| Formula | Space group | Theory | Result |
|---|---|---|---|
| CaYSe2 | P4/mmm | HSE06 hybrid DFT | unit-cell volume 98.09 Å³; number of formula units Z 1 |
| As$_{15}$CF$_{79}$O | #8 | rev-vdW-DF2 | unit-cell volume 2911 Å³; number of formula units Z 2 |
| F$_{3}$NNbO$_{2}$Ta | #62 | r2SCAN+rVV10 | unit-cell volume 489.9 Å³; number of atoms in the cell 32 |
| BaSrZrTiO6 | I-4 | DFT (PBEsol) | unit-cell volume 264.7 Å³; number of formula units Z 2 |
| TbCr6Ge6 | Amm2 | r2SCAN meta-GGA | unit-cell volume 412.1 Å³; number of atoms in the cell 26 |
| KLiRbSb | #187 | DFT (PBEsol) | unit-cell volume (8 atoms) 281.5 Å³; volume per atom 35.19 Å³ |
| TiNb2C2 | C2/c | r2SCAN meta-GGA | unit-cell volume 257.8 Å³; number of formula units Z 4 |
| Cr$_{3}$Gd$_{2}$O$_{12}$ | #32 | r2SCAN meta-GGA | unit-cell volume (68 atoms) 1057 Å³; volume per atom 15.55 Å³ |
| LaYMn2Ru2P4 | C222 | DFT-LDA | unit-cell volume 300.8 Å³; number of formula units Z 2; volume per atom 15.04 Å³ |
| Ge$_{7}$Pb | #121 | GFN1-xTB (tight binding) | unit-cell volume (16 atoms) 417.3 Å³ |
| B2 AlCo | #221 | DFT (PBE) | unit-cell volume (Z = 1) 23.18 Å³; volume per atom 11.59 Å³ |
| Al8P7As | Fmm2 | DFT (PBEsol) | unit-cell volume 1328 Å³; number of formula units Z 4 |
| BeCoFeSi | #216 | DFT (PBEsol) | unit-cell volume (16 atoms) 150.3 Å³; volume per atom 9.393 Å³ |
| AgRu$_{2}$ | #140 | DFT (PBEsol) | unit-cell volume (12 atoms) 186.5 Å³ |
| Li$_{2}$Pb$_{2}$S$_{3}$ | #164 | r2SCAN+rVV10 | unit-cell volume (7 atoms) 153.7 Å³ |
| Al$_{2}$B$_{2}$Fe$_{2}$Pd | #65 | r2SCAN meta-GGA | unit-cell volume (14 atoms) 147.7 Å³ |